compound & symmetry & system & theory & remark & result \\
\hline
Na$_3$PaNp$_3$S$_8$ & #166 & - & r2SCAN meta-GGA & - & ΔE$_f$ -1.92 eV/atom \\
Gd$_3$AuO$_6$ & #2 & - & r2SCAN meta-GGA & - & maximum phonon frequency 658 cm⁻¹; ω$_{LO}$,max at Γ 657 cm⁻¹; arithmetic mean of the phonon frequencies 302 cm⁻¹; Debye temperature from the mean phonon frequency 580 K; largest phonon band gap 0 cm⁻¹; zero-point energy correction 56.2 meV per atom \\
CrFe$_2$P$_3$ & #14 & - & r2SCAN meta-GGA & - & ΔE$_f$ -0.44 eV/atom \\
Ta$_3$SiC$_2$(0001) surface & #194 & terminated by a half layer of Si over Ta & r2SCAN meta-GGA & - & surface energy γ 2.35 J/m2 \\
Cu$_2$CrSe$_4$ & #121 & absolute temperature 600 K & r2SCAN+rVV10 & - & median heat-carrier speed in the most thermally conductive direction 1.4 km/s; median relaxation time of heat-carrying phonons along the highest-κ direction 9.4 ps \\
amorphous Ta52Al48 oxide & - & - & r2SCAN+rVV10 & a learned potential made the glass & ⟨Z*⟩ of Al 3.11 e; ⟨Z*⟩ of O -2.17 e; ⟨Z*⟩ of Ta 5.50 e \\
Sr$_2$ZnMoO$_6$ & #14 & - & r2SCAN+rVV10 & - & volumetric mass density 5.84 g/cm3; energy above the convex hull of competing phases -13 meV per atom; energy of cohesion 5.52 eV/atom \\
YP$_3$O$_9$ & #20 & - & r2SCAN shifted to the HSE06 gap & - & direct absorption onset at α = 1 μm⁻¹ 8.05 eV; calculated onset–gap separation (E$_{onset}$ − E$_{gap}$) 0.44 eV; direct absorption onset at α = 10 μm⁻¹ 8.56 eV; direct-transition absorption coefficient α(589 nm) 0.00 per μm; ideal solar conversion efficiency of a 0.5 micron thick PV cell without phonon-assisted absorption 0.0 % \\
Zr$_6$RhBi$_2$ & #189 & - & r2SCAN meta-GGA & - & density of states at the Fermi level with spin-orbit coupling 0.61 per eV per atom \\
KLiCrCl$_6$ & #5 & - & HSE06 hybrid DFT & - & size of the largest magnetic moment inside any chromium atomic sphere 2.08 μB \\
SrYPd$_2$In$_4$ & #38 & - & r2SCAN meta-GGA & - & V$_{zz}$ at the Sr nucleus 4.01 ×10²¹ V/m²; η$_Q$(Sr) 0.55; size of the Sr NMR quadrupolar coupling C$_Q$ 29.6 MHz; highest-frequency Sr NQR line 4.81 MHz; V$_{zz}$ at the Y nucleus 6.97 ×10²¹ V/m²; η$_Q$(Y) 0.76 \\
YIrC & #131 & - & r2SCAN meta-GGA & - & spin polarization of the density of states at the Fermi level 6 % \\
SnV2Br6 & C2/m & - & r2SCAN+U+rVV10 & - & electron effective mass m* 1.70 m0 \\
amorphous Co82B13Fe5 & - & - & r2SCAN meta-GGA & a learned potential made the glass & constant-volume specific heat (harmonic approximation, 100 K) 0.230 kJ/(kg K); constant-volume specific heat (harmonic approximation, 150 K) 0.319 kJ/(kg K); constant-volume specific heat (harmonic approximation, 200 K) 0.370 kJ/(kg K); constant-volume specific heat (harmonic approximation, 250 K) 0.401 kJ/(kg K); constant-volume specific heat (harmonic approximation, 300 K) 0.420 kJ/(kg K); constant-volume specific heat (harmonic approximation, 400 K) 0.442 kJ/(kg K) \\
Ca$_3$Fe$_6$Sn$_2$O$_{16}$ & #6 & - & r2SCAN+U & - & ΔE$_f$ -2.09 eV/atom \\
FeTe$_2$(100) surface & #205 & terminated by a half layer of Fe over Te & r2SCAN meta-GGA & - & site-projected magnetic moment of the outermost Fe atoms 2.83 μB \\
Cr$_2$OSBr$_2$ & #59 & at 1.5 gigapascals & PBE0 & - & max. atomic spin moment m$_s$ 2.778 μB \\
Au$_4$Sb$_2$Te$_3$ & #12 & - & r2SCAN+rVV10 & - & number of 5s electrons per tellurium atom in filled states 1.9; Te 5s-band center vs. E$_F$ (occupied states) -11.65 eV; number of 5p electrons per tellurium atom in filled states 4.3; Te 5p-band center vs. E$_F$ (occupied states) -3.49 eV \\
ZrRuIrGa & #216 & absolute temperature 300 K & r2SCAN meta-GGA & - & median heat-carrier MFP 34 nm; median group velocity v$_g$ of the heat carriers 2.5 km/s; median heat-carrier lifetime 13 ps \\
Ir$_3$Zn$_8$ & #12 & - & r2SCAN meta-GGA & - & mean Bader atomic volume of iridium 19.4 Å3; mean Bader atomic volume of zinc 11.4 Å3 \\
TaCuGe & P63/mmc & - & DFT (PBEsol) & - & lowest Γ-point phonon frequency excluding acoustic modes (imaginary reported as negative) 70.38 cm⁻¹ \\
Nb$_2$Si & #140 & - & PBEsol+DMFT at 600 K with a fixed double counting & - & magnetic-ion PDOS normalized to the total DOS at the poorer DMFT gap edge (0 when the gap is absent or determined by a wide band) 0.00 % \\
ZrNbCo$_2$ & #11 & - & r2SCAN meta-GGA & - & shortest Nb–Co bond length 2.52 Å; shortest Zr–Co bond length 2.67 Å \\
Na$_2$ZrSe$_3$ & #12 & - & HSE06 hybrid DFT & - & calculated E$_g$ 2.12 eV \\
MgCo$_2$NiC & #123 & - & r2SCAN meta-GGA & - & number of 3d electrons per cobalt atom in filled states 7.8; Co 3d-band center vs. E$_F$ (occupied states) -2.34 eV; number of 3d electrons per nickel atom in filled states 8.8; Ni 3d-band center vs. E$_F$ (occupied states) -2.09 eV; number of 2p electrons per carbon atom in filled states 3.6; C 2p-band center vs. E$_F$ (occupied states) -5.56 eV \\
Li2CdSn & Fm-3m & - & r2SCAN meta-GGA & - & calculated E$_g$ 0.00 eV \\
HfMn$_6$Ga$_6$ & #44 & - & r2SCAN meta-GGA & - & number of 4p electrons per gallium atom in filled states 2.4; Ga 4p-band center vs. E$_F$ (occupied states) -3.45 eV \\
4H-AlN & #186 & Al-on-N antisite defect, site 2a: 0 0 0.31 & HSE06 hybrid DFT & further charges may be stable & (4+/3+) defect level above the top of the valence band 2.24 eV; (4+/3+) defect level below the bottom of the conduction band 3.07 eV; (3+/2+) defect level above the top of the valence band 2.82 eV; (3+/2+) defect level below the bottom of the conduction band 2.48 eV; (2+/+) defect level above the top of the valence band 3.13 eV; (2+/+) defect level below the bottom of the conduction band 2.17 eV \\
CsSc(SeO$_3$)$_2$ & #62 & - & revPBE & it relaxed far from the starting structure & ΔE$_f$ -1.62 eV/atom \\
Na2Be2SbAs & P-6m2 & 1 + 1 superlattice & DFT (PBEsol) & - & calculated E$_g$ 0.67 eV \\
InGa3N4 & P3m1 & Ho on In's site, in equilibrium with the phases into which the crystal would decompose & r2SCAN with HSE06 band edges & - & formation energy with the Fermi level at midgap 0.93 eV \\
alpha-Al$_2$O$_3$ & #167 & Ga dopant on an Al site next to the O self-interstitial & r2SCAN meta-GGA & - & metastable (0/-) defect level above the top of the valence band 3.56 eV; metastable (-/2-) defect level above the top of the valence band 3.11 eV; metastable (2-/3-) defect level above the top of the valence band 7.28 eV \\